r2SCAN predicts that MgNi4Ga8 (I4/mmm) has a distance to the convex hull of 90 meV atom⁻¹, a cohesive energy (E_coh) of 3.58 eV/atom, a total density of states (TDOS) at E_F of 0.37 per eV per atom, a band-structure Sommerfeld coefficient γ_band of 11.4 mJ/(mol K²) and a crystal density of 7.49 g cm⁻³. PET-OMAD-S (machine-learned potential) predicts that Sr6N2BiSb (Fm-3m) has a directionally averaged linear coefficient of thermal expansion (CTE) at 300 K of 12.05 ppm/K, a Grüneisen coefficient at a temperature of 300 K of 1.241, a C_p at 300 K of 238.6 J/(mol K) and an entropy at 298.15 K of 399.9 J/(mol K). r2SCAN+U predicts that orthorhombic PbHgMnO4 (Imma, no. 74) has a distance to the convex hull of 169 meV atom⁻¹, a total density of states (TDOS) at E_F of 0.10 per eV per atom, a band-structure Sommerfeld coefficient γ_band of 1.61 mJ/(mol K²), a crystal density of 8.73 g cm⁻³ and an E_form (SOC) of -1.144 eV/atom. r2SCAN gives cubic LaYPd4 (F-43m, no. 216) a distance to the convex hull of 96 meV atom⁻¹, a cohesive energy (E_coh) of 4.87 eV/atom, a total density of states (TDOS) at E_F of 0.26 per eV per atom, a band-structure Sommerfeld coefficient γ_band of 3.66 mJ/(mol K²) and a crystal density of 9.34 g cm⁻³. r2SCAN gives HfRhPdGa (F-43m) a distance to the convex hull of 74 meV atom⁻¹, a cohesive energy (E_coh) of 5.49 eV/atom, a total density of states (TDOS) at E_F of 0.59 per eV per atom, a band-structure Sommerfeld coefficient γ_band of 5.52 mJ/(mol K²), a crystal density of 12.03 g cm⁻³ and an E_form (SOC) of -0.811 eV/atom. r2SCAN, quasi-harmonic to first order, at constant pressure, with the electrons' part, if any predicts that Cr4SiSe8 (F-43m) has a r2SCAN isobaric heat capacity at 300 K of 303 J/(mol K). PBEsol+DMFT predicts that L10 CoNi has a linear specific heat coefficient γ of 41.30 mJ/(mol K²). PBEsol+DMFT predicts that monoclinic TaNbPt2S6Se2 (Cm, no. 8) (-4.5% biaxial strain in the (001) plane) has a linear specific heat coefficient γ of 13.56 mJ/(mol K²). r2SCAN predicts that BaI2·2H2O (C2/c) has a constant-volume heat capacity at 50 K of 65.7 J/(mol K), a constant-volume heat capacity at 100 K of 99.9 J/(mol K), a constant-volume heat capacity at 200 K of 132.3 J/(mol K), a constant-volume heat capacity at 298 K of 149.4 J/(mol K), a constant-volume heat capacity at 600 K of 172.8 J/(mol K) and a constant-volume heat capacity at 1000 K of 188.1 J/(mol K). r2SCAN predicts that monoclinic Y4Ta2Ge3C3 (C2/c, no. 15) has a distance to the convex hull of 97 meV atom⁻¹, a cohesive energy (E_coh) of 6.30 eV/atom, a total density of states (TDOS) at E_F of 0.32 per eV per atom, a band-structure Sommerfeld coefficient γ_band of 9.0 mJ/(mol K²), a crystal density of 7.54 g cm⁻³ and an E_form (SOC) of -0.725 eV/atom. r2SCAN gives PbGaO(BO3) (Pnma) a constant-volume heat capacity at 50 K of 24.5 J/(mol K), a constant-volume heat capacity at 100 K of 53.9 J/(mol K), a constant-volume heat capacity at 200 K of 94.5 J/(mol K), a constant-volume heat capacity at 298 K of 119.7 J/(mol K), a constant-volume heat capacity at 600 K of 152.6 J/(mol K) and a constant-volume heat capacity at 1000 K of 165.9 J/(mol K). r2SCAN+rVV10 gives tetragonal RbAgPb2Cl7 (I-4m2, no. 119) a distance to the convex hull of 118 meV atom⁻¹, a cohesive energy (E_coh) of 3.06 eV/atom, a total density of states (TDOS) at E_F of 0.31 per eV per atom, a band-structure Sommerfeld coefficient γ_band of 8.0 mJ/(mol K²), a crystal density of 4.41 g cm⁻³ and an E_form (SOC) of -1.248 eV/atom. r2SCAN predicts that CaYSn2 (Amm2) has a distance to the convex hull of 42 meV atom⁻¹, a cohesive energy (E_coh) of 3.94 eV/atom, a total density of states (TDOS) at E_F of 0.62 per eV per atom, a band-structure Sommerfeld coefficient γ_band of 5.80 mJ/(mol K²), a crystal density of 5.31 g cm⁻³ and an E_form (SOC) of -0.761 eV/atom. PBEsol+DMFT predicts that the (010) surface of FeCr2S4 (C2/m) (6.2 Å film) has a linear specific heat coefficient γ of 54.908 mJ/(mol K²). PBEsol+DMFT predicts that Sc2CrNi9 (P4/mmm) (+1% uniaxial strain along [001]) has a linear specific heat coefficient γ of 50.90 mJ/(mol K²). r2SCAN predicts that monoclinic Zr4N3 (C2/m, no. 12) has a distance to the convex hull of 45 meV atom⁻¹, a cohesive energy (E_coh) of 6.97 eV/atom, a total density of states (TDOS) at E_F of 0.35 per eV per atom, a band-structure Sommerfeld coefficient γ_band of 5.88 mJ/(mol K²) and a crystal density of 6.96 g cm⁻³. PBEsol+DMFT gives cubic CoIn4 (Pm-3m, no. 221) a linear specific heat coefficient γ of 6.150 mJ/(mol K²). r2SCAN predicts that orthorhombic Hf2ZrCo (Cmcm, no. 63) has a distance to the convex hull of 68 meV atom⁻¹, a cohesive energy (E_coh) of 5.93 eV/atom, a total density of states (TDOS) at E_F of 1.10 per eV per atom, a band-structure Sommerfeld coefficient γ_band of 10.32 mJ/(mol K²), a crystal density of 10.82 g cm⁻³ and an E_form (SOC) of -0.156 eV/atom. r2SCAN predicts that tetragonal Co2Ni (I41/amd, no. 141) has a distance to the convex hull of 17 meV atom⁻¹, a cohesive energy (E_coh) of 4.71 eV/atom, a total density of states (TDOS) at E_F of 0.74 per eV per atom, a band-structure Sommerfeld coefficient γ_band of 5.22 mJ/(mol K²) and a crystal density of 9.17 g cm⁻³. r2SCAN predicts that Y2Ni4GaGe3 (P-4m2) has a distance to the convex hull of 0.0 meV atom⁻¹, a cohesive energy (E_coh) of 4.85 eV/atom, a total density of states (TDOS) at E_F of 0.54 per eV per atom, a band-structure Sommerfeld coefficient γ_band of 12.7 mJ/(mol K²) and a crystal density of 7.38 g cm⁻³. r2SCAN predicts that Sr2Cu3Si5 (Ibam) has a distance to the convex hull of 50 meV atom⁻¹, a cohesive energy (E_coh) of 4.18 eV/atom, a total density of states (TDOS) at E_F of 0.22 per eV per atom, a band-structure Sommerfeld coefficient γ_band of 5.1 mJ/(mol K²) and a crystal density of 4.83 g cm⁻³. r2SCAN+rVV10 predicts that orthorhombic ZnBeTe2 (Pmn21, no. 31) has a vibrational entropy S_vib at T = 50 K of 18.8 J/(mol K), a vibrational entropy S_vib at T = 100 K of 50.4 J/(mol K), a vibrational entropy S_vib at T = 200 K of 99.2 J/(mol K), a vibrational entropy S_vib at T = 298 K of 133.6 J/(mol K), a vibrational entropy S_vib at T = 600 K of 199.2 J/(mol K) and a vibrational entropy S_vib at T = 1000 K of 249.2 J/(mol K). PBEsol predicts that tetragonal Ba2Sc2O5 (P4/mmm, no. 123) has a lowest optical phonon frequency at Γ (imaginary shown as negative) of 69.04 cm-1, a directionally averaged linear coefficient of thermal expansion (CTE) at 300 K of 12.90 ppm/K, a Grüneisen coefficient at a temperature of 300 K of 1.960, a C_p at 300 K of 192.69 J/(mol K) and an entropy at 298.15 K of 230.04 J/(mol K). r2SCAN gives zinc-blende indium nitride (InN) a directionally averaged linear coefficient of thermal expansion (CTE) at 300 K of 3.764 ppm/K, a Grüneisen coefficient at a temperature of 300 K of 0.764, a C_p at 300 K of 39.02 J/(mol K) and an entropy at 298.15 K of 44.96 J/(mol K). In the lab, InN (P63mc) shows a standard entropy of 10.4 cal/(mol K) (298.15 K). In the lab, InN (wurtzite, P63mc) shows a linear thermal expansion coefficient of 3.8 10⁻⁶/K (298 K) and a heat capacity of 41.2 J/(mol K) (300 K). r2SCAN predicts that trigonal Li3CmSb2 (P-3m1, no. 164) has a distance to the convex hull of 0.0 meV atom⁻¹, a cohesive energy (E_coh) of 3.19 eV/atom, a total density of states (TDOS) at E_F of 0.03 per eV per atom, a band-structure Sommerfeld coefficient γ_band of 0.08 ×10⁻⁴ k_B/K per atom, a crystal density of 6.45 g cm⁻³ and a M_tot of 7 μB per formula unit. r2SCAN predicts that tetragonal LaAu5Ga2Sn (P4/mmm, no. 123) has a distance to the convex hull of 38 meV atom⁻¹, a cohesive energy (E_coh) of 3.77 eV/atom, a total density of states (TDOS) at E_F of 0.38 per eV per atom, a band-structure Sommerfeld coefficient γ_band of 8.10 mJ/(mol K²), a crystal density of 12.65 g cm⁻³ and an E_form (SOC) of -0.439 eV/atom. r2SCAN predicts that CrNi2 (Cmcm) has a distance to the convex hull of 38 meV atom⁻¹, a cohesive energy (E_coh) of 4.23 eV/atom, a total density of states (TDOS) at E_F of 1.16 per eV per atom, a band-structure Sommerfeld coefficient γ_band of 8.19 mJ/(mol K²) and a crystal density of 8.45 g cm⁻³. r2SCAN gives hexagonal Sc3AgAl3Si2 (P-62m, no. 189) a distance to the convex hull of 13 meV atom⁻¹, a cohesive energy (E_coh) of 4.48 eV/atom, a total density of states (TDOS) at E_F of 0.55 per eV per atom, a band-structure Sommerfeld coefficient γ_band of 11.70 mJ/(mol K²) and a crystal density of 4.01 g cm⁻³. PBEsol+DMFT predicts that hexagonal niobium monosulfide (NbS) (P-6m2, no. 187) (+0.75% uniaxial strain along [1-100]) has a linear specific heat coefficient γ of 3.726 mJ/(mol K²). PET-OMAD-S (machine-learned potential) gives Ga2Te5 (I4/m) a lowest optical phonon frequency at Γ (imaginary shown as negative) of 70.23 cm-1, a directionally averaged linear coefficient of thermal expansion (CTE) at 300 K of 14.43 ppm/K, an in-plane (⊥ c) coefficient of linear thermal expansion at 300 K of 23.29 ppm/K, a CTE ∥ c at 300 K of -3.293 ppm/K, a Grüneisen coefficient at a temperature of 300 K of 0.726 and a C_p at 300 K of 170.87 J/(mol K). r2SCAN+rVV10 gives CaSnS2F (P4/nmm) a distance to the convex hull of 45 meV atom⁻¹, a cohesive energy (E_coh) of 4.54 eV/atom, a total density of states (TDOS) at E_F of 0.13 per eV per atom, a band-structure Sommerfeld coefficient γ_band of 1.50 mJ/(mol K²), a crystal density of 4.05 g cm⁻³ and an E_form (SOC) of -1.997 eV/atom. r2SCAN predicts that rhombohedral SrIrInGa (R3m, no. 160) has a distance to the convex hull of 135 meV atom⁻¹, a cohesive energy (E_coh) of 4.06 eV/atom, a total density of states (TDOS) at E_F of 0.35 per eV per atom, a band-structure Sommerfeld coefficient γ_band of 3.24 mJ/(mol K²), a crystal density of 7.96 g cm⁻³ and an E_form (SOC) of -0.513 eV/atom.